{"formula": "Bi2InSe4I", "sg": "R3m", "xc": "r²SCAN+rVV10", "cell volume (hexagonal axes, Z = 3) [Å³]": 753.8}